| crystal | space group | theory | remark | result |
|---|---|---|---|---|
| Ca2InAlO5 | Cmc2_1, No. 36 | r²SCAN | signs depend on the cell's orientation | linear electrooptic coefficient r33 (ionic term) 1.67 pm/V; linear electrooptic coefficient r13 (ionic term) 0.41 pm/V; linear electrooptic coefficient r23 (ionic term) 0.22 pm/V; linear electrooptic coefficient r42 (ionic term) 0.24 pm/V; linear electrooptic coefficient r51 (ionic term) -0.23 pm/V |
| GaAl(PO4)2 | C2 | r²SCAN | signs depend on the cell's orientation | linear electrooptic coefficient r61 (ionic term) 0.29 pm/V; linear electrooptic coefficient r32 (ionic term) -0.44 pm/V; linear electrooptic coefficient r63 (ionic term) 0.32 pm/V; linear electrooptic coefficient r12 (ionic term) 0.06 pm/V; linear electrooptic coefficient r41 (ionic term) 0.15 pm/V; linear electrooptic coefficient r43 (ionic term) -0.03 pm/V |
| Cd4Te2SeS | I-42m | r²SCAN and r²SCAN+rVV10 | signs depend on the cell's orientation | linear electrooptic coefficient r41 (ionic term) -0.80 pm/V; linear electrooptic coefficient r63 (ionic term) -0.59 pm/V |